Calculations on TiNiCuSn (F-43m) with DFT-r2SCAN yield a total magnetic moment per formula unit of 0.00 μB. With r2SCAN+rVV10, we obtain for Sc6HfZr2N6 (P-31m) a total magnetic moment per formula unit of 0.00 μB. With DFT-PBEsol, we obtain for Mn3Fe3Ga2 (Pmmm) (remark: other calculations of this phase find no net moment) a total magnetic moment per formula unit of 11.38 μB. Calculations on CaC6 (P63/mmc) with DFT-r2SCAN yield a total magnetic moment per formula unit of 0.00 μB. With r2SCAN+U, we obtain for K2NiPd2O6 (C2/m) a total magnetic moment per formula unit of 0.00 μB. With DFT-r2SCAN, we obtain for CaIn4Se7 (C2) a total magnetic moment per formula unit of 0.00 μB. With r2SCANh, we obtain for Ba2BiSbO6 (R-3) a total magnetic moment per formula unit of 0.00 μB. With DFT-r2SCAN, we obtain for Ba2OsCoO6 (Fm-3m) (remark: not the ground state; doubtful: the cell isn't fully relaxed) a total magnetic moment per formula unit of 4.85 μB. Calculations on SmCrS3 (Pnma) with r2SCAN+rVV10 (remark: 4f moments left out) yield a total magnetic moment per formula unit of 0.00 μB. Calculations on LiPt4InBi3 (P-6m2) with DFT-r2SCAN yield a total magnetic moment per formula unit of 0.00 μB. With DFT-r2SCAN, we obtain for Sc3MnO6 (Cmc21) a total magnetic moment per formula unit of 0.00 μB. Calculations on KCrTiF6 (P4mm) with r2SCAN+U yield a total magnetic moment per formula unit of 0.00 μB. With DFT-r2SCAN, we obtain for KNa3Pd10P20 (P-1) a total magnetic moment per formula unit of 0.00 μB. With DFT-r2SCAN, we obtain for Ti16IrPt15Ge16 (I-43m) a total magnetic moment per formula unit of 0.00 μB. With DFT-r2SCAN, we obtain for LiMn2Ga (Fm-3m) a total magnetic moment per formula unit of 0.00 μB. Calculations on Gd3Os2O10 (P-1) with DFT-r2SCAN yield a total magnetic moment per formula unit of 0.00 μB.